{"formula": "monoclinic TlNdP4O12", "sg": "P2_1/c, No. 14", "xc": "r2SCAN", "electrons per atom (filled shells, Tl 6s)": 1.9, "band centre from the valence band top (filled shells, Tl 6s) [eV]": -1.81, "electrons per atom (filled shells, Tl 6p)": 0.4, "band centre from the valence band top (filled shells, Tl 6p) [eV]": -2.43, "electrons per atom (filled shells, Nd 5d)": 1.1, "band centre from the valence band top (filled shells, Nd 5d) [eV]": -3.45}
{"formula": "hexagonal MgIrAs", "sg": "P-62m, No. 189", "xc": "r2SCAN", "mean Bader basin volume (Mg) [Å³]": 5.5, "mean Bader basin volume (Ir) [Å³]": 21.9, "mean Bader basin volume (As) [Å³]": 20.7}
{"formula": "monoclinic Rb2SrHgCl6", "sg": "P2_1/c, No. 14", "xc": "r2SCAN+rVV10", "field gradient Vzz (Rb) [×10²¹ V/m²]": -1.58, "field gradient's asymmetry (Rb)": 0.36, "quadrupole coupling size (Rb) [MHz]": 5.11, "highest NQR line (Rb) [MHz]": 2.61, "field gradient Vzz (Sr) [×10²¹ V/m²]": 0.61, "field gradient's asymmetry (Sr)": 0.71}
{"formula": "glassy GeO2", "case": "B on the Ge site (BGe), ⟨…⟩ over sites", "xc": "HSE06", "remark": "this method failed its lab check; a learned potential made the glass", "transition level above valence band (0/-1) [eV]": 2.08, "transition level below conduction band (0/-1) [eV]": 3.15}
{"formula": "Pt2In3", "sg": "P-3m1", "case": "As substituting for Pt, 1 in 12", "xc": "HSE06", "density of states within about 0.4 eV of the Fermi level [states/eV per atom]": 0.215}
{"formula": "TiIr2In", "sg": "Fm-3m", "xc": "PBEsol", "energy of formation [eV/atom]": -0.46}
{"formula": "high-temperature barium germanate", "case": "Al on the Ge site (AlGe)", "xc": "HSE06", "transition level above valence band (+1/0) [eV]": 1.15, "transition level below conduction band (+1/0) [eV]": 4.33, "transition level above valence band (0/-1) [eV]": 1.58, "transition level below conduction band (0/-1) [eV]": 3.91}
{"formula": "monoclinic K2Na2CeS4", "sg": "C2/m, No. 12", "xc": "r2SCAN+rVV10 shifted to the HSE06 gap", "theoretical onset above band gap [eV]": 0.34, "onset of direct absorption at 10 per μm [eV]": 2.92, "direct absorption at 589 nm [per μm]": 0.00, "efficiency of an ideal solar cell 0.5 μm thick by direct absorption [%]": 10.2}